DFT results

Y-V-Ru compound YVRu2 [P4/mmm, tetragonal]; r2SCAN; average interband ε₂ between 800 and 2500 nm 38
Ti-Ru-Cu compound Ti4RuCu [P4/mmm, tetragonal]; r2SCAN; average interband ε₂ between 800 and 2500 nm 36
Ba-Zn-In-Al compound Ba2ZnIn4Al3 [P-4m2, tetragonal]; r2SCAN; average interband ε₂ between 800 and 2500 nm 25
Ca3Pd2As4 (calcium palladium arsenide) [C2/m, monoclinic]; r2SCAN; average interband ε₂ between 800 and 2500 nm 17
IrSnP (iridium tin phosphide) [P21/c, monoclinic]; r2SCAN; average interband ε₂ between 800 and 2500 nm 33
MgHf3N (magnesium hafnium nitride) [Cmcm, orthorhombic]; r2SCAN; average interband ε₂ between 800 and 2500 nm 25
Zr3AuN (zirconium gold nitride) [Cmcm, orthorhombic]; r2SCAN; average interband ε₂ between 800 and 2500 nm 30
CrAg8 [I4/mmm]; r2SCAN; average interband ε₂ between 800 and 2500 nm 45